Calculated properties

* tetragonal Al4Ni3Ag (No. 115), +0.8% axial strain in the [001] direction: SCAN+rVV10 calculated energy band gap 0.0 eV
* tetragonal Cu2InGaS4 (No. 82), -1.5% axial strain in the [110] direction: r²SCAN atomic volume 20 Å3/atom
* orthorhombic Mg5MnAu6 (No. 71): r²SCAN atomic volume 17 Å3/atom
* sigma-Ta2Al (No. 136): PBE lattice parameter along the a axis 9.944 Å, unit cell dimension c 5.216 Å [experiment: a = 9.828, c = 5.232 Å (Nb2Al type)]